According to HSE06 hybrid DFT, the point defect Hf_Al in amorphous O0.6Al0.4 (remark: this method failed its lab check; a learned potential made the glass) has a standard deviation of the thermodynamic transition level ε(+1/0) with respect to the VBM, over sites of 0.30 eV, a standard deviation of the thermodynamic transition level ε(0/-1) with respect to the VBM, over sites of 0.55 eV and a standard deviation of the thermodynamic transition level ε(+1/-1) with respect to the VBM, over sites of 0.34 eV.